First-principles data

Formula	Symmetry	Theory	Result
orthorhombic Ca$_{3}$Ga$_{2}$Sb$_{4}$	#58	r²SCAN+rVV10	calcium 3d density of states at the Fermi energy per eV per calcium atom 0.007; gallium 4s density of states at the Fermi energy per eV per gallium atom 0.014; gallium 4p density of states at the Fermi energy per eV per gallium atom 0.006; antimony 5s density of states at the Fermi energy per eV per antimony atom 0.002; antimony 5p density of states at the Fermi energy per eV per antimony atom 0.013
monoclinic Ca$_{3}$La$_{2}$Sb$_{3}$O$_{14}$	#12	r²SCAN	plasma frequency ω$_{p}$ 0.94 eV; √⟨v_F²⟩ 1.24 ×10⁵ m/s; figure of merit ρ$_{0λ}$ 76.3 ×10⁻¹⁶ Ω m²; ħω_p,min 0.30 eV; max. plasma freq. 1.50 eV; product of bulk resistivity and mean free path (ρ$_{0λ}$) along the optimal axis 32.1 ×10⁻¹⁶ Ω m²